compound & symmetry & system & functional & remark & result \\
\hline
cesium europium tribromide & Pnma & - & r2SCAN+rVV10 & - & energy above the ground-state hull 19 meV/atom; atomisation energy per atom 3.75 eV/atom; theoretical density 4.46 g/cm3 \\
Ge$_{0.5}$Te$_{0.26}$As$_{0.14}$Se$_{0.1}$ glass & - & - & r2SCAN with HSE06's shift & a learned potential made the glass & refractive index at 1550 nm 4.623 \\
NiGaCr$_4$S$_8$ & F-43m & - & r2SCAN meta-GGA & - & K/μ 1.89; longitudinal wave speed c$_L$ 6.26 km/s; shear wave velocity 3.49 km/s; mean acoustic wave velocity 3.88 km/s; Θ$_D$ 447 K; κ$_{min}$ 1.1 W/m·K \\
FePtAl$_2$ & P4/mmm & - & r2SCAN meta-GGA & - & magnetic ordering temperature in the mean-field approximation 611 K; Curie-Weiss temperature θ$_{CW}$ 611 K; energy span of the magnon dispersion 295 meV \\
Ni$_3$RhSi$_8$(210) slab & Pm-3m & spin-restricted & r2SCAN meta-GGA & - & surface energy σ 1.51 J/m^2 \\
La$_3$Ag$_4$Si$_4$ & Immm & - & r2SCAN meta-GGA & - & enthalpy of formation -0.55 eV/atom \\
amorphous Sb45P15As10Te30 & - & - & r2SCAN with HSE06's shift & a learned potential made the glass & refractive index at 1550 nm 5.604 \\
SnInGaO$_x$ glass (Sn:In:Ga = 45:32:23) & - & - & r2SCAN+rVV10 & a learned potential made the glass & harmonic lattice specific heat C$_V$ at 500 K 0.455 kJ/(kg K); harmonic lattice specific heat C$_V$ at 600 K 0.469 kJ/(kg K) \\